DFT results

Prussian blue analogue CsMnCr(CN)6 by r²SCAN (remark: has imaginary modes; without LO-TO splitting) → maximum zone-center phonon frequency (no LO-TO splitting) 2202 cm-1